With HSE06 hybrid DFT, we obtain for a substitutional europium impurity at the thulium site in TmOI [P4/nmm] (remark: 4f levels left out) an ε(0/-1) − Ev of 2.00 eV and an Ec − ε(0/-1) of 2.28 eV.
Calculations on a gallium antisite on the indium site in GaInZn3O6 [R3m] with DD-RSH-CAM (remark: further charges may be stable) yield an ε(+2/0) − Ev of 0.59 eV and an Ec − ε(+2/0) of 3.62 eV.
Calculations on a sulfur antisite on the silicon site in olivine-type Mg2SiS4 [Pnma] with HSE06 hybrid DFT yield an ε(+2/0) − Ev of 1.38 eV, an Ec − ε(+2/0) of 2.65 eV, an ε(0/-1) − Ev of 2.41 eV, an Ec − ε(0/-1) of 1.62 eV, an ε(-1/-2) − Ev of 2.45 eV and an Ec − ε(-1/-2) of 1.57 eV.
Calculations on a substitutional nitrogen impurity at the tellurium site in CdMgTeSe [R3m] with r2SCAN+rVV10 with HSE06 band edges yield an ε(0/-1) − Ev of 0.11 eV and an Ec − ε(0/-1) of 1.72 eV.
With DD-RSH-CAM, we obtain for a substitutional tin impurity at the carbon site in 4H-SiC (on the 2b lattice site, (x, y, z) = (1/3, 2/3, 0.44)) an ε(+3/+2) − Ev of 0.26 eV, an Ec − ε(+3/+2) of 3.09 eV, an ε(+2/+1) − Ev of 0.58 eV, an Ec − ε(+2/+1) of 2.78 eV, an ε(+1/0) − Ev of 1.09 eV and an Ec − ε(+1/0) of 2.27 eV.
With HSE06 hybrid DFT, we obtain for a substitutional sulfur impurity at the phosphorus site in In2CaP2 [P63/mmc] (remark: further charges may be stable) an ε(+1/-1) − Ev of 1.04 eV and an Ec − ε(+1/-1) of 0.08 eV.
Calculations on a selenium-site vacancy in CdCuAgSiSe4 [I-4] with r2SCAN with HSE06 band edges yield an ε(+2/0) − Ev of 0.26 eV, an Ec − ε(+2/0) of 1.11 eV, an ε(0/-1) − Ev of 1.28 eV and an Ec − ε(0/-1) of 0.09 eV.
With r2SCAN+rVV10 with HSE06 band edges, we obtain for a substitutional lead impurity at the bismuth site in Bi2Cs3Br9 perovskite an ε(0/-1) − Ev of 1.20 eV and an Ec − ε(0/-1) of 1.93 eV.
With PBE0, we obtain for a pair made of a substitutional chlorine impurity at the oxygen site and a substitutional yttrium impurity at the zirconium site in baddeleyite (ZrO2) an ε(0/-1) − Ev of 5.34 eV.
With r2SCAN+rVV10 with HSE06 band edges, we obtain for interstitial F in Sn(PF6)F [P1] an ε(+1/-1) − Ev of 2.77 eV and an Ec − ε(+1/-1) of 3.48 eV.
With HSE06 hybrid DFT, we obtain for a pair made of a substitutional nitrogen impurity at the oxygen site and interstitial hydrogen in A-La2O3 (remark: the host may rearrange around N_O–H_i(+6); N_O–H_i(+6) may not be converged; N_O–H_i(+5) may not be converged) an ε(+6/+5) − Ev of 0.92 eV and an Ec − ε(+6/+5) of 4.39 eV.
Calculations on an arsenic-site vacancy in GeAs4Se7 [P-3m1] (2d site at (1/3, 2/3, 0.16)) with r2SCAN+rVV10 with HSE06 band edges yield an ε(0/-1) − Ev of 0.00 eV, an Ec − ε(0/-1) of 0.73 eV, an ε(-1/-2) − Ev of 0.00 eV, an Ec − ε(-1/-2) of 0.73 eV, an ε(-2/-3) − Ev of 0.01 eV and an Ec − ε(-2/-3) of 0.73 eV.